Computed values

SrCu2O2 (I4_1/amd), (001) in-plane biaxial strain of +0.5% by rigid-ion Morse (force field) (remark: doubtful: it relaxed to a cell whose proportions differ from the given one's by over 8%) -> average volume per atom 13.8 A^3/atom